- rhombohedral Co₂In₃MnS₈ (R-3m): PBEsol+SOC (remark: another spin order may be lower) net magnetic moment 9.10 μB/formula unit
- CsSnBr3 (I4/mcm): r2SCAN+rVV10 net magnetic moment 0.00 μB/formula unit
- triclinic BaAg₂VSeS₃ (P1): DFT-r2SCAN net magnetic moment 1.01 μB/formula unit
- C15 NaPt2 (Fd-3m): rev-vdW-DF2 net magnetic moment 0.00 μB/formula unit
- monoclinic VN₂O₇ (C2/m): r2SCAN+U+rVV10 net magnetic moment 0.00 μB/formula unit
- tetragonal Ba₂Ca₅Ir₃N₈ (P4mm): DFT-r2SCAN net magnetic moment 1.73 μB/formula unit
- tetragonal Cs₂NaCu₅Se₆ (P-4m2): DFT-r2SCAN net magnetic moment 0.00 μB/formula unit
- Sr2RuO5 (Pnma): DFT-r2SCAN net magnetic moment 0.00 μB/formula unit